| Formula | Space group | Functional | Result |
|---|---|---|---|
| Y-Zr-Au compound YZrAu | P21/m | DFT (r2SCAN) | average net Bader charge per Y atom 1.67 e; average net Bader charge per Zr atom 0.56 e; average net Bader charge per Au atom -2.23 e |
| Nb-Ni-Ru compound Nb5NiRu6 | Immm | DFT (r2SCAN) | average net Bader charge per Nb atom 1.24 e; average net Bader charge per Ni atom -0.22 e; average net Bader charge per Ru atom -1.00 e |
| mercury cadmium chloride HgCdCl4 | C2/m | r²SCAN+rVV10 | average net Bader charge per Hg atom 0.95 e; average net Bader charge per Cd atom 1.21 e; average net Bader charge per Cl atom -0.54 e |
| barium chromium sulfide BaCr5S8 | C2/m | DFT (r2SCAN) | average net Bader charge per Ba atom 1.51 e; average net Bader charge per Cr atom 1.37 e; average net Bader charge per S atom -1.05 e |
| Co-Ir compound CoIr8 | I4/mmm | DFT (r2SCAN) | average net Bader charge per Co atom 0.57 e; average net Bader charge per Ir atom -0.07 e |
| Ra3AlO5 | I4/mcm | DFT (r2SCAN) | average net Bader charge per Ra atom 1.60 e; average net Bader charge per Al atom 2.53 e; average net Bader charge per O atom -1.47 e |
| copper magnesium iron fluoride CuMgFeF6 | P42nm | r²SCAN+U | average net Bader charge per Cu atom 1.36 e; average net Bader charge per Mg atom 1.80 e; average net Bader charge per Fe atom 1.71 e; average net Bader charge per F atom -0.81 e |
| La2Cu2As3O | P21/m | DFT (r2SCAN) | average net Bader charge per La atom 1.79 e; average net Bader charge per Cu atom 0.15 e; average net Bader charge per As atom -0.85 e; average net Bader charge per O atom -1.34 e |
| samarium cobalt hydride SmCoH6 | R-3m | DFT (r2SCAN) | average net Bader charge per Sm atom 2.03 e; average net Bader charge per Co atom 0.31 e; average net Bader charge per H atom -0.39 e |
| Cu2Ti3V(PO4)6 | P1 | r²SCAN+U | average net Bader charge per Cu atom 1.06 e; average net Bader charge per Ti atom 2.51 e; average net Bader charge per V atom 2.13 e; average net Bader charge per P atom 3.91 e; average net Bader charge per O atom -1.47 e |
| La4RhAsTe2 | P2/m | r²SCAN+rVV10 | average net Bader charge per La atom 1.55 e; average net Bader charge per Rh atom -1.84 e; average net Bader charge per As atom -1.74 e; average net Bader charge per Te atom -1.30 e |
| SrTeSe2 | Pmn21 | r²SCAN+rVV10 | average net Bader charge per Sr atom 1.51 e; average net Bader charge per Te atom 0.27 e; average net Bader charge per Se atom -0.89 e |
| MoCoP | P21/m | DFT (r2SCAN) | average net Bader charge per Mo atom 0.82 e; average net Bader charge per Co atom -0.02 e; average net Bader charge per P atom -0.81 e |
| Sc-Cu-Sn compound Sc12Cu6Sn | Im-3 | DFT (r2SCAN) | average net Bader charge per Sc atom 1.24 e; average net Bader charge per Cu atom -1.90 e; average net Bader charge per Sn atom -2.58 e |
| indium iridium chloride InIrCl6 | C2 | r²SCAN+rVV10 | average net Bader charge per In atom 1.69 e; average net Bader charge per Ir atom 1.06 e; average net Bader charge per Cl atom -0.46 e |
| Mg-Pt-Ag compound Mg8PtAg2 | C2/m | DFT (r2SCAN) | average net Bader charge per Mg atom 1.43 e; average net Bader charge per Pt atom -4.66 e; average net Bader charge per Ag atom -3.38 e |
| yttrium gallium sulfide Y3GaS | Cmcm | r²SCAN+rVV10 | average net Bader charge per Y atom 1.37 e; average net Bader charge per Ga atom -2.28 e; average net Bader charge per S atom -1.83 e |
| lanthanum gold fluoride LaAu3F12 | R-3c | DFT (r2SCAN) | average net Bader charge per La atom 2.47 e; average net Bader charge per Au atom 1.58 e; average net Bader charge per F atom -0.60 e |
| francium copper americium sulfide FrCuAm2S4 | Cmcm | r²SCAN+rVV10 | average net Bader charge per Fr atom 0.79 e; average net Bader charge per Cu atom 0.52 e; average net Bader charge per Am atom 1.68 e; average net Bader charge per S atom -1.17 e |
| C32H26O8 | P-1 | r²SCAN+rVV10 | average net Bader charge per C atom 0.22 e; average net Bader charge per H atom 0.09 e; average net Bader charge per O atom -1.19 e |
| Ca3Fe6Sn2O16 | Pm | r²SCAN+U | average net Bader charge per Ca atom 1.57 e; average net Bader charge per Fe atom 1.90 e; average net Bader charge per Sn atom 2.53 e; average net Bader charge per O atom -1.32 e |
| Tl3TaSeS3 | R3m | r²SCAN+rVV10 | average net Bader charge per Tl atom 0.60 e; average net Bader charge per Ta atom 1.99 e; average net Bader charge per Se atom -0.92 e; average net Bader charge per S atom -0.96 e |
| Nb-Ni-Ru compound NbNiRu | Amm2 | DFT (r2SCAN) | average net Bader charge per Nb atom 1.17 e; average net Bader charge per Ni atom -0.46 e; average net Bader charge per Ru atom -0.71 e |
| Fe-Ni compound Fe5Ni3 | Fmmm | DFT (r2SCAN) | average net Bader charge per Fe atom 0.21 e; average net Bader charge per Ni atom -0.36 e |
| lithium lanthanum gadolinium fluoride Li2LaGdF8 | I-4 | DFT (r2SCAN) | average net Bader charge per Li atom 0.92 e; average net Bader charge per La atom 2.38 e; average net Bader charge per Gd atom 2.36 e; average net Bader charge per F atom -0.82 e |
| potassium protactinium neptunium selenide K2Pa2NpSe6 | C2/m | r²SCAN+rVV10 | average net Bader charge per K atom 0.81 e; average net Bader charge per Pa atom 2.00 e; average net Bader charge per Np atom 1.80 e; average net Bader charge per Se atom -1.24 e |
| Hf-Fe-Pt compound Hf2FePt9 | P4/mmm | DFT (r2SCAN) | average net Bader charge per Hf atom 2.00 e; average net Bader charge per Fe atom 1.05 e; average net Bader charge per Pt atom -0.56 e |
| Ho2CF2 | P-3m1 | DFT (r2SCAN) | average net Bader charge per Ho atom 1.96 e; average net Bader charge per C atom -2.23 e; average net Bader charge per F atom -0.85 e |
| K-Na-Hg compound K3Na4Hg4 | Immm | DFT (r2SCAN) | average net Bader charge per K atom 0.70 e; average net Bader charge per Na atom 0.69 e; average net Bader charge per Hg atom -1.21 e |
| ytterbium silicide YbSi2 | I41/amd | DFT (r2SCAN) | average net Bader charge per Yb atom 1.37 e; average net Bader charge per Si atom -0.69 e |
| barium uranium titanium oxide BaUTiO6 | P21/c | DFT (r2SCAN) | average net Bader charge per Ba atom 1.69 e; average net Bader charge per U atom 3.02 e; average net Bader charge per Ti atom 2.22 e; average net Bader charge per O atom -1.16 e |
| CuGa3As2Se2 | P-4m2 | DFT (r2SCAN) | average net Bader charge per Cu atom 0.41 e; average net Bader charge per Ga atom 0.86 e; average net Bader charge per As atom -0.76 e; average net Bader charge per Se atom -0.74 e |